Task: estimate the r²SCAN result for CaPd$_{6}$In (P-6m2).
Answer: elastic constant (C11) 170 GPa, elastic constant (C12) 118 GPa, elastic constant (C13) 97.3 GPa, elastic constant (C33) 218 GPa and elastic constant (C44) 30.5 GPa

Q: What does r2SCAN + SOC give for free carriers (electrons) in wurtzite-stannite ZnAg2GeS4?
A: The Seebeck coefficient at 900 K (doping 1e+18 per cm³) is -437 μV/K, the Seebeck coefficient at 900 K (doping 1e+19 per cm³) is -246 μV/K and the Seebeck coefficient at 900 K (doping 1e+20 per cm³) is -100 μV/K.

Q: What does r²SCAN give for chalcopyrite AgAlS$_{2}$?
A: The density is 3.903 g/cm³, the mean distance to the nearest neighbour is 2.333 Å, the lattice constant a is 5.723 Å, the lattice constant c is 10.34 Å and the mean distance from Al to its 4 nearest neighbours is 2.256 Å.
In experiments on AgAlS2 (I-42d), the density is 3.94 g/cm³ (chalcopyrite) and a = 5.69 Å (chalcopyrite, X-ray diffraction).

Task: estimate the r²SCAN result for Mg6In5Bi (Cmmm).
Answer: unscreened plasma energy of free electrons 7.84 eV, least unscreened plasma energy over polarisations 7.17 eV, lowest plasmon 11.57 eV, plasmonic quality −ε1/ε2 at 633 nm 1.1, sunlight absorbed by an opaque piece 17 % and daylight through a 10 nm film 16 %